{"compound": "C13H17NO3", "space_group": "#2", "method": "r2SCAN+rVV10", "electric field gradient Vzz at N [×10²¹ V/m²]": -7.68, "ηQ(N)": 0.30, "N quadrupolar coupling magnitude [MHz]": 3.80, "highest-frequency N NQR line [MHz]": 3.13}
{"compound": "SrYIn", "space_group": "Pnma", "method": "r2SCAN meta-GGA", "electric field gradient Vzz at Sr [×10²¹ V/m²]": 2.07, "ηQ(Sr)": 0.90, "Sr quadrupolar coupling magnitude [MHz]": 15.2, "highest-frequency Sr NQR line [MHz]": 2.36, "electric field gradient Vzz at Y [×10²¹ V/m²]": 2.64, "ηQ(Y)": 0.54}
{"compound": "Ca2MgPt2Sn3", "space_group": "#8", "method": "r2SCAN meta-GGA", "electric field gradient Vzz at Mg [×10²¹ V/m²]": 1.69, "ηQ(Mg)": 0.28, "Mg quadrupolar coupling magnitude [MHz]": 8.13, "highest-frequency Mg NQR line [MHz]": 2.40}
{"compound": "Tl2Cu2GeTe4", "space_group": "#42", "method": "r2SCAN+rVV10", "electric field gradient Vzz at Tl [×10²¹ V/m²]": 3.64, "ηQ(Tl)": 0.87, "electric field gradient Vzz at Cu [×10²¹ V/m²]": 1.45, "Cu quadrupolar coupling magnitude [MHz]": 7.70, "highest-frequency Cu NQR line [MHz]": 3.86}
{"compound": "Sc3Mn2PdGe3", "space_group": "Amm2", "method": "r2SCAN meta-GGA", "electric field gradient Vzz at Mn [×10²¹ V/m²]": 1.94, "ηQ(Mn)": 0.57, "Mn quadrupolar coupling magnitude [MHz]": 15.5, "highest-frequency Mn NQR line [MHz]": 4.41, "electric field gradient Vzz at Pd [×10²¹ V/m²]": 0.17, "ηQ(Pd)": 0.21}
{"compound": "RaBi2Nb2O9", "space_group": "#42", "method": "r2SCAN meta-GGA", "electric field gradient Vzz at Nb [×10²¹ V/m²]": -5.41, "ηQ(Nb)": 0.88, "Nb quadrupolar coupling magnitude [MHz]": 41.9, "highest-frequency Nb NQR line [MHz]": 6.52}
{"compound": "SrAuSn2", "space_group": "#63", "method": "r2SCAN meta-GGA", "electric field gradient Vzz at Sr [×10²¹ V/m²]": 2.19, "ηQ(Sr)": 0.84, "Sr quadrupolar coupling magnitude [MHz]": 16.1, "highest-frequency Sr NQR line [MHz]": 2.53}
{"compound": "TaNi2P", "space_group": "#62", "method": "r2SCAN meta-GGA", "electric field gradient Vzz at Ta [×10²¹ V/m²]": -4.87, "ηQ(Ta)": 0.45, "Ta quadrupolar coupling magnitude [MHz]": 373, "highest-frequency Ta NQR line [MHz]": 78.2, "electric field gradient Vzz at P [×10²¹ V/m²]": 2.70, "ηQ(P)": 0.17}
{"compound": "CaY3Ti4O12", "space_group": "#1", "method": "r2SCAN+U", "electric field gradient Vzz at Ca [×10²¹ V/m²]": -2.81, "ηQ(Ca)": 0.17, "Ca quadrupolar coupling magnitude [MHz]": 2.78, "highest-frequency Ca NQR line [MHz]": 0.593}
{"compound": "D019 TiCo3", "method": "r2SCAN meta-GGA", "electric field gradient Vzz at Ti [×10²¹ V/m²]": -1.50, "ηQ(Ti)": 0.00, "Ti quadrupolar coupling magnitude [MHz]": 8.98, "highest-frequency Ti NQR line [MHz]": 1.93, "electric field gradient Vzz at Co [×10²¹ V/m²]": -0.96, "ηQ(Co)": 0.88}
{"compound": "AgRhF6", "space_group": "P-1", "method": "r2SCAN meta-GGA", "electric field gradient Vzz at Ag [×10²¹ V/m²]": -13.1, "ηQ(Ag)": 0.29, "electric field gradient Vzz at Rh [×10²¹ V/m²]": -15.6, "ηQ(Rh)": 0.36}
{"compound": "Ca8Mg2Ga", "space_group": "#12", "method": "r2SCAN meta-GGA", "electric field gradient Vzz at Ga [×10²¹ V/m²]": 2.28, "Ga quadrupolar coupling magnitude [MHz]": 9.43}
{"compound": "BaCu2SnSe3S", "space_group": "#1", "method": "r2SCAN+rVV10", "electric field gradient Vzz at Ba [×10²¹ V/m²]": 5.39, "ηQ(Ba)": 0.73, "Ba quadrupolar coupling magnitude [MHz]": 30.8, "highest-frequency Ba NQR line [MHz]": 16.7, "electric field gradient Vzz at Sn [×10²¹ V/m²]": 3.31, "ηQ(Sn)": 0.33}
{"compound": "Sc5AsSe5", "space_group": "#12", "method": "r2SCAN meta-GGA", "electric field gradient Vzz at As [×10²¹ V/m²]": 2.06, "ηQ(As)": 0.46, "As quadrupolar coupling magnitude [MHz]": 15.5, "highest-frequency As NQR line [MHz]": 8.03}
{"compound": "FeCo2AlC", "space_group": "#123", "method": "r2SCAN meta-GGA", "electric field gradient Vzz at Fe [×10²¹ V/m²]": -5.07, "ηQ(Fe)": 0.06, "electric field gradient Vzz at Co [×10²¹ V/m²]": 0.54, "ηQ(Co)": 0.94, "Co quadrupolar coupling magnitude [MHz]": 5.51, "highest-frequency Co NQR line [MHz]": 1.07}
{"compound": "TlMoOI4", "space_group": "#5", "method": "r2SCAN+U+rVV10", "electric field gradient Vzz at O [×10²¹ V/m²]": -0.94, "ηQ(O)": 0.38, "O quadrupolar coupling magnitude [MHz]": 0.582, "highest-frequency O NQR line [MHz]": 0.170}